DFT results

With r2SCAN+rVV10, we obtain for InGeSb [Pnma] a unit cell volume (Z = 4) of 365.5 Å³.
Calculations on Al3In2As5 [C2] with vdW-DF yield a conventional cell volume of 542.2 Å³ and a number of formula units Z of 2.
Calculations on Rb2AsPS4 [P1] with MACE-MPA-0 (machine-learned potential) yield a conventional cell volume (8 atoms) of 260.5 Å³.
Calculations on cubic sodium chlorate with optB86b-vdW yield a unit cell volume (Z = 4) of 282.2 Å³ and a volume per atom of 14.11 Å³.
With PBE+D3(BJ), we obtain for Cu2AsCl [P-6m2] a unit cell volume (12 atoms) of 235.1 Å³.
Calculations on Ni2Co3Cu [Amm2] with EAM (force field) yield a unit-cell volume of 134.2 Å³ and a number of formula units Z of 2.
With DFT-r2SCAN, we obtain for ZnCd4Te5 [I-4] a unit cell volume of 675.6 Å³ and a number of formula units Z of 2.
With r2SCAN+rVV10, we obtain for CuMg2 [Fddd] a cell volume V of 844.8 Å³, a number of atoms in the cell of 48 and a volume per atom of 17.60 Å³.
Calculations on Ru2MgBaO8 [P-3] with DFT-r2SCAN yield a unit-cell volume (Z = 1) of 186.1 Å³.
With DFT-PBEsol, we obtain for Ac4Se3STe2 [Cm] a conventional cell volume of 676.7 Å³ and a number of formula units Z of 2.
With DFT-r2SCAN, we obtain for Ni16Dy6Si7 [R3m] a volume of the unit cell (hexagonal axes, Z = 3) of 1201 Å³ and a volume per atom of 13.80 Å³.
Calculations on germanium dioxide (GeO2) [R32] with DFT-r2SCAN yield a unit cell volume (hexagonal axes, 54 atoms) of 1197 Å³.